First-principles data

Formula & Case & Functional & Isochoric heat capacity [MJ/(m³ K)] \\
\hline
eitelite Na$_2$Mg(CO$_3$)$_2$ & at 300 K & r2SCAN & 2.60 \\
kieserite-type FeSO$_4$·H$_2$O & at 300 K & r2SCAN+U & 2.35 \\